Crystal  Symmetry  Method  Result
RuNi4Al5  C2/m  r2SCAN+rVV10  unit cell volume (Z = 2) 240.3 Å³
tetragonal BiPuO<sub>4</sub>  I4<sub>1</sub>/amd, No. 141  r²SCAN  unit cell volume 317.8 Å³; number of atoms in the cell 24; volume per atom 13.24 Å³